r2SCAN meta-GGA gives Pd3S2 in C2/c, No. 15 an average partial charge on palladium by Bader partitioning of 0.26 e and an average partial charge on sulfur by Bader partitioning of -0.39 e.
r2SCAN meta-GGA gives Sr2CaZn in P4mm, No. 99 an average partial charge on strontium by Bader partitioning of 0.69 e, an average partial charge on calcium by Bader partitioning of 0.56 e and an average partial charge on zinc by Bader partitioning of -1.94 e.
r2SCAN meta-GGA gives Hf2ZrNiIr2Al3 in Amm2, No. 38 an average partial charge on hafnium by Bader partitioning of 1.68 e, an average partial charge on zirconium by Bader partitioning of 1.64 e, an average partial charge on nickel by Bader partitioning of -3.08 e, an average partial charge on iridium by Bader partitioning of -3.06 e and an average partial charge on aluminum by Bader partitioning of 1.40 e.
r2SCAN+U predicts that CaMn2ZrO6 in R3 has an average partial charge on calcium by Bader partitioning of 1.61 e, an average partial charge on manganese by Bader partitioning of 1.78 e, an average partial charge on zirconium by Bader partitioning of 2.63 e and an average partial charge on oxygen by Bader partitioning of -1.30 e.
r2SCAN+U predicts that FeAl2O4 in P1, No. 1 has an average partial charge on iron by Bader partitioning of 1.43 e, an average partial charge on aluminum by Bader partitioning of 2.58 e and an average partial charge on oxygen by Bader partitioning of -1.65 e.
r2SCAN meta-GGA gives Mg2SnN in P63/mmc, No. 194 an average partial charge on magnesium by Bader partitioning of 1.65 e, an average partial charge on tin by Bader partitioning of -0.81 e and an average partial charge on nitrogen by Bader partitioning of -2.50 e.
r2SCAN meta-GGA gives ordered In1.5Ga0.5F3 in Fmmm, No. 69 an average partial charge on indium by Bader partitioning of 0.92 e, an average partial charge on gallium by Bader partitioning of 2.18 e and an average partial charge on fluorine by Bader partitioning of -0.82 e.
r2SCAN meta-GGA predicts that BaIr3Ge2 in P6/mmm, No. 191 has an average partial charge on barium by Bader partitioning of 1.30 e, an average partial charge on iridium by Bader partitioning of -0.70 e and an average partial charge on germanium by Bader partitioning of 0.40 e.
r2SCAN meta-GGA gives Ba2AuGa7 in P4mm, No. 99 an average partial charge on barium by Bader partitioning of 1.24 e, an average partial charge on gold by Bader partitioning of -1.12 e and an average partial charge on gallium by Bader partitioning of -0.19 e.
r2SCAN+U gives Co6OF11 in P1, No. 1 an average partial charge on cobalt by Bader partitioning of 1.59 e, an average partial charge on oxygen by Bader partitioning of -1.05 e and an average partial charge on fluorine by Bader partitioning of -0.77 e.
r2SCAN+rVV10 gives CsTlY2S4 in P-6m2, No. 187 an average partial charge on cesium by Bader partitioning of 0.78 e, an average partial charge on thallium by Bader partitioning of 0.62 e, an average partial charge on yttrium by Bader partitioning of 2.03 e and an average partial charge on sulfur by Bader partitioning of -1.36 e.
r2SCAN+rVV10 gives InTeS in Cmcm, No. 63 an average partial charge on indium by Bader partitioning of 1.22 e, an average partial charge on tellurium by Bader partitioning of -0.24 e and an average partial charge on sulfur by Bader partitioning of -0.98 e.